Task: estimate the r²SCAN result for FeCoZnGe in I4̄m2, no. 119.
Answer: Fe-3d N(E_F) per eV per Fe atom 0.50, Co-3d N(E_F) per eV per Co atom 0.70, Zn-3d N(E_F) per eV per Zn atom 0.011, Ge-4s N(E_F) per eV per Ge atom 0.022 and Ge-4p N(E_F) per eV per Ge atom 0.15

Q: What does r²SCAN give for PdPt₃Zn₄ in I4/mmm, no. 139?
A: The Pd-4d N(E_F) per eV per Pd atom is 0.11, the Pt-5d N(E_F) per eV per Pt atom is 0.13 and the Zn-3d N(E_F) per eV per Zn atom is 0.008.

Task: estimate the r²SCAN result for CaLa2Ir2 in P4/mbm.
Answer: Ca-3d N(E_F) per eV per Ca atom 0.22, La-5d N(E_F) per eV per La atom 0.32, La-4f N(E_F) per eV per La atom 0.025 and Ir-5d N(E_F) per eV per Ir atom 0.20

Task: estimate the r²SCAN result for Ti₃MoNi in Cmcm, no. 63.
Answer: Ti-3d N(E_F) per eV per Ti atom 0.83, Mo-4d N(E_F) per eV per Mo atom 0.42 and Ni-3d N(E_F) per eV per Ni atom 0.44

Task: estimate the r²SCAN result for Ba₃Au₂In₃ in Cmcm, no. 63.
Answer: Ba-5d N(E_F) per eV per Ba atom 0.64, Au-5d N(E_F) per eV per Au atom 0.090, In-5s N(E_F) per eV per In atom 0.039 and In-5p N(E_F) per eV per In atom 0.82

Task: estimate the r²SCAN result for Cu₅As in P6̄2m, no. 189.
Answer: Cu-3d N(E_F) per eV per Cu atom 0.13, As-4s N(E_F) per eV per As atom 0.079 and As-4p N(E_F) per eV per As atom 0.61

Q: What does r²SCAN give for Y3AuGa3 in C2/m?
A: The Y-4d N(E_F) per eV per Y atom is 0.58, the Au-5d N(E_F) per eV per Au atom is 0.078, the Ga-4s N(E_F) per eV per Ga atom is 0.014 and the Ga-4p N(E_F) per eV per Ga atom is 0.23.

Task: estimate the r²SCAN result for AgZn₆Ga in R3̄, no. 148.
Answer: Ag-4d N(E_F) per eV per Ag atom 0.041, Zn-3d N(E_F) per eV per Zn atom 0.008, Ga-4s N(E_F) per eV per Ga atom 0.072 and Ga-4p N(E_F) per eV per Ga atom 0.42

Q: What does r²SCAN+rVV10 give for tantalum triselenide in P2₁/m, no. 11?
A: The Ta-5d N(E_F) per eV per Ta atom is 0.38 and the Se-4p N(E_F) per eV per Se atom is 0.065.

Q: What does r²SCAN give for Sr₃Al₄Ge₂ in P6̄2m, no. 189?
A: The Sr-4d N(E_F) per eV per Sr atom is 0.28, the Al-3p N(E_F) per eV per Al atom is 0.29, the Ge-4s N(E_F) per eV per Ge atom is 0.043 and the Ge-4p N(E_F) per eV per Ge atom is 0.32.

Q: What does r²SCAN give for YAu₂Sn in P6₃/mmc, no. 194?
A: The Y-4d N(E_F) per eV per Y atom is 0.62, the Au-5d N(E_F) per eV per Au atom is 0.097, the Sn-5s N(E_F) per eV per Sn atom is 0.046 and the Sn-5p N(E_F) per eV per Sn atom is 0.51.

Q: What does r²SCAN give for Mg₁₄VSn in Amm2, no. 38?
A: The V-3d N(E_F) per eV per V atom is 0.68, the Sn-5s N(E_F) per eV per Sn atom is 0.035 and the Sn-5p N(E_F) per eV per Sn atom is 0.32.

Task: estimate the r²SCAN result for Mg2MoRu in P4mm.
Answer: Mo-4d N(E_F) per eV per Mo atom 0.59 and Ru-4d N(E_F) per eV per Ru atom 0.33

Task: estimate the r²SCAN result for YO in Fddd.
Answer: Y-4d N(E_F) per eV per Y atom 0.19 and O-2p N(E_F) per eV per O atom 0.014

Task: estimate the r²SCAN result for barium monogermanide in I4₁/amd, no. 141.
Answer: Ba-5d N(E_F) per eV per Ba atom 0.16, Ge-4s N(E_F) per eV per Ge atom 0.034 and Ge-4p N(E_F) per eV per Ge atom 0.21

Q: What does r²SCAN give for Y₃Fe₈Co in R3̄m, no. 166?
A: The Y-4d N(E_F) per eV per Y atom is 0.32, the Fe-3d N(E_F) per eV per Fe atom is 0.40 and the Co-3d N(E_F) per eV per Co atom is 0.18.

Q: What does r²SCAN give for Cu₃Ni₃S₈ in R3̄m, no. 166?
A: The Cu-3d N(E_F) per eV per Cu atom is 0.41, the Ni-3d N(E_F) per eV per Ni atom is 0.45 and the S-3p N(E_F) per eV per S atom is 0.55.

Q: What does r²SCAN give for TiPtAu in P4/nmm, no. 129?
A: The Ti-3d N(E_F) per eV per Ti atom is 0.73, the Pt-5d N(E_F) per eV per Pt atom is 0.12 and the Au-5d N(E_F) per eV per Au atom is 0.040.

Q: What does r²SCAN give for CaY₂Zn in P4mm, no. 99?
A: The Ca-3d N(E_F) per eV per Ca atom is 0.57, the Y-4d N(E_F) per eV per Y atom is 0.85 and the Zn-3d N(E_F) per eV per Zn atom is 0.009.

Q: What does r²SCAN give for Mn₂Fe in P6̄2m, no. 189?
A: The Mn-3d N(E_F) per eV per Mn atom is 0.18 and the Fe-3d N(E_F) per eV per Fe atom is 0.34.

Task: estimate the r²SCAN+rVV10 result for KBi₂Cl₈ in Cmmm, no. 65.
Answer: Bi-6s N(E_F) per eV per Bi atom 0.00, Bi-6p N(E_F) per eV per Bi atom 0.003 and Cl-3p N(E_F) per eV per Cl atom 0.053

Q: What does r²SCAN give for Mg3Ir2Ga in Fd-3m?
A: The Ir-5d N(E_F) per eV per Ir atom is 0.38, the Ga-4s N(E_F) per eV per Ga atom is 0.12 and the Ga-4p N(E_F) per eV per Ga atom is 0.28.

Task: estimate the r²SCAN result for Zn8Ga in I4/mmm.
Answer: Zn-3d N(E_F) per eV per Zn atom 0.009, Ga-4s N(E_F) per eV per Ga atom 0.067 and Ga-4p N(E_F) per eV per Ga atom 0.34

Task: estimate the r²SCAN result for Ti3ON3 in I-43m.
Answer: Ti-3d N(E_F) per eV per Ti atom 0.38, O-2p N(E_F) per eV per O atom 0.059 and N-2p N(E_F) per eV per N atom 0.066